DFT results

Q: What does r²SCAN+rVV10 give for CaPO₃F·2H₂O (P1̄, No. 2)?
A: The rigidity modulus is 19.8 GPa, the Young's modulus E is 52.1 GPa, the Poisson ratio (ν) is 0.31, the ρ_calc is 2.44 g/cm^3, the inverse volume compressibility is 43.7 GPa and the A^U is 1.6.

Q: What does DFT-r2SCAN give for ZrScSr₂O₆ (P2₁/c, No. 14)?
A: The C46 is -1.4 GPa.

Q: What does HSE12 give for ScK₃Cl₆ (R3̄, No. 148) (uniaxial strain ε = +2.4% along [0001])?
A: The wavenumber of the lowest-lying optical phonon at the Brillouin zone centre (negative if imaginary) is 53.68 cm⁻¹.

Q: What does r²SCAN+U+rVV10 give for MnGeBr₄ (C2/m, No. 12)?
A: The Mn 3d electron count per atom (filled states) is 5.2, the VBM-referenced center of mass of the occupied Mn 3d partial DOS is -3.70 eV, the Ge 4s electron count per atom (filled states) is 2.0, the VBM-referenced center of mass of the occupied Ge 4s partial DOS is -6.18 eV, the Ge 4p electron count per atom (filled states) is 1.6 and the Br 4p electron count per atom (filled states) is 5.4.

Task: estimate the DFT-r2SCAN result for a (211)-oriented surface of zinc peroxide (Pa3̄, No. 205) (remark: may be polar).
Answer: surface energy γ 1.17 J/m^2

Task: estimate the DFT-r2SCAN result for KN3O4 (P21/c).
Answer: E_hull 251 meV atom⁻¹, cohesive energy Ec 3.77 eV per atom and ρ_calc 2.24 g/cm^3
When it is measured, the density is 2.201 g/cm³.

Q: What does DFT-HSE06 give for a Pd_Nb center in L12 Rh₃Nb (x_Pd = 25%)?
A: The near-Fermi-level density of states (DOS, window half-width ≈ 0.4 eV) is 0.649 states/eV per atom.

Task: estimate the DFT-r2SCAN result for Na2MgCl4 (Pbam).
Answer: maximum polar-mode LO frequency ωLO 358 cm⁻¹

Task: estimate the r²SCAN+SOC result for Rh₅FeMg₂Si₂ (P4/mbm, No. 127).
Answer: magnetization due to electron spin 0.36 T

Q: What does r²SCAN+rVV10 give for Ba₃Si₂P₄ (C2/c, No. 15)?
A: The calculated band gap Eg is 0.67 eV.

Q: What does DFT-r2SCAN give for AuAg₃Sr₂ (Cm, No. 8)?
A: The interband imaginary permittivity ε″ at 3 eV is 5.4 and the interband imaginary permittivity ε″ at 5 eV is 4.3.

Q: What does PET-MAD-S 1.6 (machine-learned potential) give for Hf₂CS (P6₃/mmc, No. 194) (using the Hf₂CSe cell parameters)?
A: The Voigt–Reuss–Hill shear modulus is 110.2 GPa, the modulus of elasticity (Hill average) is 260.6 GPa, the second-order elastic constant C11 is 281.9 GPa, the second-order elastic constant C12 is 56.23 GPa, the second-order elastic constant C13 is 64.58 GPa and the second-order elastic constant C33 is 296.1 GPa.

Q: What does DFT-r2SCAN give for ReK₂CsO₄ (I4̄, No. 82)?
A: The heat of formation is -1.81 eV per atom.

Q: What does r²SCAN+rVV10 give for Nb₂TaGa₂S₆ (R32, No. 155)?
A: The unsigned quadrupole coupling constant (QCC) of Ta is 901 MHz, the maximum tantalum nuclear quadrupole resonance (NQR) frequency is 193 MHz, the EFG tensor eigenvalue Vzz for Nb is -2.15 ×10²¹ V/m², the EFG asymmetry parameter η at the Nb site is 0.00, the unsigned quadrupole coupling constant (QCC) of Nb is 16.6 MHz and the maximum niobium nuclear quadrupole resonance (NQR) frequency is 2.77 MHz.

Task: estimate the r²SCAN+rVV10 result for CH₆Cl₅Hg₂N₃ (C222₁, No. 20).
Answer: mean atoms-in-molecules (AIM) charge on Hg 0.88 e, mean atoms-in-molecules (AIM) charge on C 1.87 e, mean atoms-in-molecules (AIM) charge on N -1.30 e, mean atoms-in-molecules (AIM) charge on H 0.48 e and mean atoms-in-molecules (AIM) charge on Cl -0.52 e

Task: estimate the DFT-r2SCAN result for SnNi₂Tm₆ (Immm, No. 71) (wavelength: 430, thickness: 10).
Answer: b* 4, chroma in the L*a*b* color space 4, solar absorptance of a flat surface 44 %, visible light transmittance of a film 10 nm thick 27 %, spectral bandwidth of optical hyperbolicity 0.00 eV and polarised reflectance contrast ΔR at 430 nm 8 points

Task: estimate the DFT-HSE06 result for BaSbAsO₆ (P312, No. 149).
Answer: calculated band gap Eg 4.99 eV

Q: What does DFT-r2SCAN give for B8O (Pm)?
A: The B RMS displacement per axis at 298 K is 0.056 angstrom and the O RMS displacement per axis at 298 K is 0.055 angstrom.

Task: estimate the DFT-HSE06 result for CdH₂SCl₂ (Cmc2₁, No. 36).
Answer: calculated Eg (direct) 4.84 eV and calculated Eg^SOC 4.73 eV

Q: What does DFT-r2SCAN give for diffusion of interstitial potassium in yttrium oxyfluoride (R3̄m, No. 166) (rhombohedral, q=+1)?
A: The (0 0 1) in-plane migration barrier is 2.49 eV and the 3D migration energy Em (upper bound) is 3.59 eV.

Task: estimate the DFT-r2SCAN result for PdCa₃Ge₃ (Cmcm, No. 63).
Answer: heat of formation -0.75 eV per atom

Task: estimate the DFT-HSE06 result for Sn₄Ca₄Ba₃ (Immm, No. 71).
Answer: calculated band gap Eg 0.38 eV

Task: estimate the r²SCAN+SOC result for CB electrons in ErSCl (Pmmn, No. 59).
Answer: S at carrier concentration 1e+18 cm⁻³ and T = 300 K -536 μV K⁻¹, S at carrier concentration 1e+19 cm⁻³ and T = 300 K -346 μV K⁻¹, S at carrier concentration 1e+20 cm⁻³ and T = 300 K -195 μV K⁻¹ and S at carrier concentration 1e+21 cm⁻³ and T = 300 K -83 μV K⁻¹

Task: estimate the DFT-r2SCAN result for MgSi (P21/m).
Answer: interband imaginary permittivity ε″ at 0.5 eV 2.6, interband imaginary permittivity ε″ at 0.75 eV 3.8, interband imaginary permittivity ε″ at 1 eV 7.6, interband imaginary permittivity ε″ at 1.25 eV 12, interband imaginary permittivity ε″ at 1.5 eV 16 and interband imaginary permittivity ε″ at 2 eV 18